Simulation summary

| formula | space group | theory | result |
|---|---|---|---|
| orthorhombic Ag₃NbO₄ | Pmn2₁ | r2SCAN shifted to the HSE06 gap | refractive index at long wavelengths 2.11; electronic permittivity 4.44; refractive index at 589 nm 2.18; birefringence at long wavelengths 0.028; birefringence at 589 nm 0.030; onset of direct absorption at 1 per μm 3.36 eV |
| monoclinic Na₂SrThSe₄ | P2/m | r2SCAN+rVV10 shifted to the HSE06 gap | refractive index at long wavelengths 2.30; electronic permittivity 5.29; refractive index at 589 nm 2.45; birefringence at long wavelengths 0.119; birefringence at 589 nm 0.148; onset of direct absorption at 1 per μm 3.43 eV |
| trigonal ZnPdCl₆ | P3̄1c | r2SCAN+rVV10 shifted to the HSE06 gap | refractive index at long wavelengths 2.30; electronic permittivity 5.29; refractive index at 589 nm 2.56; birefringence at long wavelengths 0.047; birefringence at 589 nm 0.063; onset of direct absorption at 1 per μm 2.74 eV |
| rhombohedral Pr₃SiN₃Se₂ | R3̄ | r2SCAN shifted to the HSE06 gap | refractive index at long wavelengths 2.46; electronic permittivity 6.05; refractive index at 589 nm 2.60; birefringence at long wavelengths 0.021; birefringence at 589 nm 0.033; Abbe number 13 |
| hexagonal C₄H₁₂BrP | P6₃mc | r2SCAN+rVV10 shifted to the HSE06 gap | refractive index at long wavelengths 1.58; electronic permittivity 2.49; refractive index at 589 nm 1.60; birefringence at long wavelengths 0.008; birefringence at 589 nm 0.008; Abbe number 45 |
| monoclinic Sr₂VF₆ | P2₁/c | r2SCAN+U shifted to the HSE06 gap | refractive index at long wavelengths 1.50; electronic permittivity 2.25; refractive index at 589 nm 1.51; birefringence at long wavelengths 0.017; birefringence at 589 nm 0.018; Abbe number 78 |
| CsKPdF6 | P3m1 | r2SCAN shifted to the HSE06 gap | refractive index at long wavelengths 1.61; electronic permittivity 2.60; refractive index at 589 nm 1.64; birefringence at long wavelengths 0.026; birefringence at 589 nm 0.028; Abbe number 36 |
| LaHBrCl | R3m | r2SCAN+rVV10 shifted to the HSE06 gap | refractive index at long wavelengths 1.98; electronic permittivity 3.91; refractive index at 589 nm 2.03; birefringence at long wavelengths 0.101; birefringence at 589 nm 0.114; Abbe number 28 |
| NbSeI | R3m | r2SCAN+rVV10 shifted to the HSE06 gap | refractive index at long wavelengths 3.09; electronic permittivity 9.54; refractive index at 589 nm 2.96; birefringence at long wavelengths 0.105; birefringence at 589 nm 0.104; onset of direct absorption at 1 per μm 1.34 eV |
| K3CeSb2O6 | P-3m1 | r2SCAN+U shifted to the HSE06 gap | refractive index at long wavelengths 1.80; electronic permittivity 3.26; refractive index at 589 nm 1.84; birefringence at long wavelengths 0.064; birefringence at 589 nm 0.076; onset of direct absorption at 1 per μm 5.14 eV |
| MoO2Cl2 | Pmm2 | r2SCAN+rVV10 shifted to the HSE06 gap | refractive index at long wavelengths 2.25; electronic permittivity 5.06; refractive index at 589 nm 2.69; birefringence at long wavelengths 0.446; birefringence at 589 nm 1.002; onset of direct absorption at 1 per μm 2.37 eV |
| triclinic CuSnF₆ | P1̄ | r2SCAN shifted to the HSE06 gap | refractive index at long wavelengths 1.47; electronic permittivity 2.15; refractive index at 589 nm 1.48; birefringence at long wavelengths 0.024; birefringence at 589 nm 0.026; Abbe number 72 |
| monoclinic Cs₂TlVI₆ | C2/m | r2SCAN+U+rVV10 shifted to the HSE06 gap | refractive index at long wavelengths 2.15; electronic permittivity 4.63; refractive index at 589 nm 2.31; birefringence at long wavelengths 0.038; birefringence at 589 nm 0.154; onset of direct absorption at 1 per μm 1.86 eV |
| monoclinic C₁₄H₁₂CoN₄ | C2/c | r2SCAN+rVV10 shifted to the HSE06 gap | refractive index at long wavelengths 1.73; electronic permittivity 2.99; refractive index at 589 nm 1.77; birefringence at long wavelengths 0.377; birefringence at 589 nm 0.429; Abbe number 22 |
| monoclinic Tl₂Ag₂HgF₆ | C2/m | r2SCAN shifted to the HSE06 gap | refractive index at long wavelengths 1.96; electronic permittivity 3.85; refractive index at 589 nm 2.05; birefringence at long wavelengths 0.197; birefringence at 589 nm 0.236; Abbe number 14 |
| monoclinic KYCoBr₆ | C2 | r2SCAN+U+rVV10 shifted to the HSE06 gap | refractive index at long wavelengths 1.80; electronic permittivity 3.25; refractive index at 589 nm 1.84; birefringence at long wavelengths 0.030; birefringence at 589 nm 0.036; Abbe number 29 |